Simulation summary

Ta2Co2AlSb (#122)
functional: r2SCAN meta-GGA
B0: 184 GPa

Ag6W3O8(TeO3)4 (#15), point defect W_i
functional: HSE06 hybrid DFT
trap level Et − Ev (+/0): 2.12 eV
donor ionization energy (+/0): 1.77 eV
acceptor ionization energy (0/−): 2.67 eV
trap depth Ec − Et (0/−): 1.22 eV

BaAl2Te4 (#125), point defect Vac_Te
functional: HSE06 hybrid DFT
remark: further charges may be stable
trap level Et − Ev (2+/0): 0.92 eV
trap depth Ec − Et (2+/0): 1.34 eV

SrPdSn (#12)
functional: r2SCAN meta-GGA
strontium electric field gradient (Vzz): -3.32 ×10²¹ V/m²
Sr-site field-gradient asymmetry parameter: 0.07
Sr quadrupolar coupling constant CQ (absolute value): 24.5 MHz
max. NQR freq. (Sr): 4.08 MHz
palladium electric field gradient (Vzz): 13.2 ×10²¹ V/m²
Pd-site field-gradient asymmetry parameter: 0.50

U3TiSb5 (#193)
functional: r²SCAN+rVV10
DOS at EF: 0.66 per eV per atom

Zr2TaFe (#99)
functional: r2SCAN meta-GGA
CIE 1976 lightness: 81
colour parameter a*: 1
CIELAB yellow-blue coordinate b*: 4
chroma C*: 4

RuPt3 (#123)
functional: DFT (PBEsol)
elastic tensor component C33: 421.8 GPa
elastic tensor component C44: 131.4 GPa
νH: 0.325
vL (polycrystal): 4.858 km/s
speed of sound (shear waves, polycrystal): 2.474 km/s
ΘD (elastic): 337.8 K

RbTlF2 (#38), (3,3) superlattice
functional: rev-vdW-DF2
volume: 22.5 Å³/atom